- MgHgGePbP<sub>4</sub> (No. 82): MS1 unit cell volume 391.3 Å³, number of formula units Z 2, volume per atom 24.45 Å³
- RuRh<sub>2</sub>Al<sub>8</sub> (No. 71): r2SCAN volume of the unit cell 323.8 Å³, number of formula units Z 2